crystal	space group	method	Sommerfeld coefficient γ [mJ/(mol K²)]
Ru2BC3	Fmm2	PBEsol+DMFT	9.522